Calculated properties

Pt₂Mo (No. 227) was studied in LDA, where its volume of the unit cell equals 371.1 Å³ and its number of atoms in the cell equals 24.

Within r²SCAN, In3GaSc2P6 (C222) is found to have a volume of the unit cell of 598.7 Å³, a number of formula units Z of 2 and a volume per atom of 24.94 Å³.

InZnSb₂ (No. 122) was studied in r2SCAN+rVV10, where its volume of the unit cell equals 490.9 Å³ and its number of formula units Z equals 4.

Al₂MoNbTi (No. 2) was studied in r²SCAN, where its volume of the unit cell (10 atoms) equals 161.2 Å³.

AlGaP₂ (No. 156) was studied in r²SCAN, where its volume of the unit cell equals 81.71 Å³ and its number of formula units Z equals 1.

Ag₃CaBa₂Sb₄ (No. 115) was studied in r2SCAN+rVV10, where its volume of the unit cell equals 287.2 Å³ and its number of formula units Z equals 1.

Within r²SCAN, HfPd6Sb (P4/mmm) is found to have a volume of the unit cell (8 atoms) of 128.2 Å³.

Al₂Ir₃Ac (No. 191) was studied in r²SCAN, where its volume of the unit cell equals 108.2 Å³ and its number of formula units Z equals 1.

GaHgSe₂ (No. 166) was studied in GGA-PBEsol, where its volume of the unit cell (hexagonal axes) equals 255.2 Å³ and its number of atoms in the cell equals 12.

Within r2SCAN+U, Ni₂KO₄ (No. 11) is found to have a volume of the unit cell of 174.6 Å³ and a number of formula units Z of 2.

Within r²SCAN, Zr2Ta2C3 (R-3m) is found to have a volume of the unit cell (hexagonal axes, Z = 3) of 281.2 Å³ and a volume per atom of 13.39 Å³.

SbCoO₂S (No. 25) was studied in rev-vdW-DF2 (remark: not the ground state), where its volume of the unit cell equals 72.63 Å³ and its number of formula units Z equals 1.

Within GGA-PBEsol, SbBi₃ (No. 229) is found to have a volume of the unit cell of 258.0 Å³ and a number of formula units Z of 2.

Within r2SCAN+D3(BJ), ZrTiAs2 (P63mc) is found to have a volume of the unit cell of 148.4 Å³, a number of atoms in the cell of 8 and a volume per atom of 18.55 Å³.

Within r2SCAN+rVV10, ScRh3 (Pm-3m) is found to have a volume of the unit cell of 59.02 Å³, a number of formula units Z of 1 and a volume per atom of 14.76 Å³.

TiCr₂Te₂Se₂ (No. 8) was studied in GGA-PBEsol, where its volume of the unit cell (14 atoms) equals 293.4 Å³ and its volume per atom equals 20.96 Å³.

Within r2SCAN+U, CuMnF6 (P-1) is found to have a volume of the unit cell of 92.24 Å³ and a number of formula units Z of 1.

LaCr2SiGeC (P4mm) was studied in MACE-MPA-0 (machine-learned potential), where its volume of the unit cell (Z = 1) equals 90.53 Å³.

TiPt (R-3m) was studied in MEAM (force field), where its volume of the unit cell (hexagonal axes, 6 atoms) equals 95.48 Å³ and its volume per atom equals 15.91 Å³.

Within SevenNet-0 (machine-learned potential), Ti₂FeS₂Se₂ (No. 12) is found to have a volume of the unit cell (14 atoms) of 245.2 Å³.

Within HSE, KCsS (No. 129) is found to have a volume of the unit cell (Z = 2) of 218.5 Å³.

Fe₂BaC₂ (No. 139) was studied in r²SCAN, where its volume of the unit cell (Z = 2) equals 141.5 Å³ and its volume per atom equals 14.15 Å³.

TiPd5Si (P4/mmm) was studied in PET-OMat-S (machine-learned potential), where its volume of the unit cell equals 106.9 Å³ and its number of formula units Z equals 1.

Within r²SCAN, Li₄BrCl₃ (No. 221) is found to have a volume of the unit cell of 141.9 Å³ and a number of formula units Z of 1.

MgSnZnSe3 (P3m1) was studied in GGA-PBEsol, where its volume of the unit cell (Z = 1) equals 130.0 Å³.

Within r²SCAN, TcBi₂O₅ (No. 15) is found to have a volume of the unit cell of 436.8 Å³, a number of atoms in the cell of 32 and a volume per atom of 13.65 Å³.

sylvanite (AgAuTe₄) was studied in PBE+D3(BJ), where its volume of the unit cell (Z = 2) equals 330.9 Å³ and its volume per atom equals 27.57 Å³.

Cs₂PoCl₂Br₄ (No. 139) was studied in HSE, where its volume of the unit cell equals 697.5 Å³ and its number of formula units Z equals 2.

Co3Ni5B8 (Cm) was studied in GGA-PBEsol, where its volume of the unit cell equals 247.8 Å³ and its number of formula units Z equals 2.

InLa₃S (No. 221) was studied in r²SCAN, where its volume of the unit cell (5 atoms) equals 167.3 Å³.

Within r²SCAN, NaScS2 (P-3m1) is found to have a volume of the unit cell (Z = 1) of 81.45 Å³.

Ga₂LuCeO₆ (No. 155) was studied in GGA-PBEsol, where its volume of the unit cell (hexagonal axes, Z = 3) equals 335.1 Å³.